{"formula": "IrAsTe", "sg": "Pmn2₁, No. 31", "xc": "r²SCAN", "conventional cell volume (Z = 2) [Å³]": 123.9, "volume per atom [Å³]": 20.66}
{"formula": "Al₈Au", "sg": "I4/mmm, No. 139", "xc": "MACE-MPA-0 (machine-learned potential)", "cell volume V [Å³]": 296.0, "number of formula units Z": 2}
{"formula": "Ti2SiGe3", "sg": "C2221", "xc": "PBEsol", "cell volume V (24 atoms) [Å³]": 361.6, "volume per atom [Å³]": 15.07}
{"formula": "GaAgCaTe₃", "sg": "Cm, No. 8", "xc": "PET-MAD-S 1.6 (machine-learned potential)", "unit cell volume (12 atoms) [Å³]": 416.4}
{"formula": "Bi₁₃Lu₃O₂₄", "sg": "R3, No. 146", "xc": "r²SCAN", "unit-cell volume (hexagonal axes, 120 atoms) [Å³]": 2050, "volume per atom [Å³]": 17.08}
{"formula": "HfO₂", "sg": "Pca2₁, No. 29", "xc": "PBE", "conventional cell volume [Å³]": 135.1, "number of atoms in the cell": 12, "volume per atom [Å³]": 11.25}
{"formula": "CdHgSe2", "sg": "P-4m2", "xc": "PBE", "unit cell volume (4 atoms) [Å³]": 120.9}
{"formula": "W₃Ta", "sg": "P4/mmm, No. 123", "xc": "SOGGA", "unit cell volume (Z = 1) [Å³]": 64.14}